Computed values

Crystal; Symmetry; Theory; Density of electronic states g(E) within roughly 0.2 eV on either side of the Fermi level [states/eV per atom]
Pt5Au; P4/mmm; TM; 1.462
tetragonal LaIrGa5; #123; GAM; 0.354